* Ti3ReNi2 in P4/mmm: HSE06 volume of the conventional unit cell (Z = 1) 83.43 Å³
* SrCaZrPbO6 in R3: r2SCAN+rVV10 volume of the conventional unit cell (hexagonal axes) 417.1 Å³, number of formula units Z 3
* hexagonal CuPt2 in P63/mmc: PBEsol volume of the conventional unit cell (Z = 2) 83.82 Å³
* RuSe2 in C2/m: rVV10 volume of the conventional unit cell 251.6 Å³, number of formula units Z 4
* CaMnP2O7 in P-1: r2SCAN+U volume of the conventional unit cell 260.5 Å³, number of atoms in the cell 22
* tetragonal Al5Co2Sc in I4/mmm: PET-OMat-S (machine-learned potential) volume of the conventional unit cell 233.1 Å³, number of formula units Z 2
* LiCuBe6Al in I41md: r2SCAN volume of the conventional unit cell 342.4 Å³, number of formula units Z 4
* monoclinic GaInNb4 in C2/m: MS-B86bl volume of the conventional unit cell 216.8 Å³, number of atoms in the cell 12
* triclinic C4Br4S3 in P-1: PBEsol+D3(BJ) volume of the conventional unit cell 446.7 Å³, number of formula units Z 2
* CoMn2Rh3O8 in R-3m: r2SCAN volume of the conventional unit cell (hexagonal axes) 459.5 Å³, number of formula units Z 3
* cubic Zr in Fm-3m: revTPSS volume of the conventional unit cell (4 atoms) 90.54 Å³
* tetragonal Al2Cu2Ca in I4/mmm: PBEsol volume of the conventional unit cell 350.1 Å³, number of atoms in the cell 20
* tetragonal Pd3Co in P4/mmm: r2SCAN volume of the conventional unit cell (Z = 1) 56.28 Å³, volume per atom 14.07 Å³
* monoclinic BiSbSe3 in Cm: LDA volume of the conventional unit cell (Z = 4) 524.1 Å³
* orthorhombic MgCaSi in Pnma: HSE06+D3 volume of the conventional unit cell (Z = 4) 258.4 Å³
* trigonal Fe4K2O7 in P-31m: r2SCAN+U volume of the conventional unit cell (13 atoms) 161.3 Å³